{"compound": "YRh3Si2", "space_group": "Imma", "method": "r²SCAN", "highest phonon energy [meV]": 59}
{"compound": "Li2Ba2ThS5", "space_group": "C2/m", "method": "SevenNet-l3i5 (machine-learned potential)", "remark": "without LO-TO splitting", "highest zone-center phonon [cm⁻¹]": 426}